Calculated properties

1. orthorhombic La2 Sn6 Zn3 (#63): r²SCAN La 5d partial density of states at the Fermi level per eV per La atom 0.31, La 4f partial density of states at the Fermi level per eV per La atom 0.11, Zn 3d partial density of states at the Fermi level per eV per Zn atom 0.007, Sn 5s partial density of states at the Fermi level per eV per Sn atom 0.027, Sn 5p partial density of states at the Fermi level per eV per Sn atom 0.22